DFT results

In5NAs3Sb (space group Cm) was studied in r2SCAN meta-GGA, where its unit-cell volume (Z = 2) equals 530.6 Å³.
Mn5Ge2 (space group Ibam) was studied in r2SCAN meta-GGA, where its volume of the unit cell (28 atoms) equals 407.7 Å³.
Mg₃Zn₂Se₅ (space group #119) was studied in PBEsol+D3, where its unit cell volume equals 488.6 Å³, its number of formula units Z equals 2 and its volume per atom equals 24.43 Å³.
Within r2SCAN+D4, SbTe₄SI₃ (space group #11) is found to have a unit cell volume of 648.0 Å³ and a number of atoms in the cell of 18.
Within DFT (PBEsol), ScZn₂ (space group #65) is found to have a cell volume V (Z = 2) of 100.0 Å³.
Within PET-OMat-S (machine-learned potential), TaWN₂ (space group #187) is found to have a volume of the unit cell (4 atoms) of 42.77 Å³.
InGa₂AlP₄ (space group #111) was studied in GFN1-xTB (tight binding), where its unit cell volume equals 182.9 Å³ and its number of atoms in the cell equals 8.
Within DFT-LDA, CSi5 (space group P3m1) is found to have a cell volume V of 96.82 Å³ and a number of formula units Z of 1.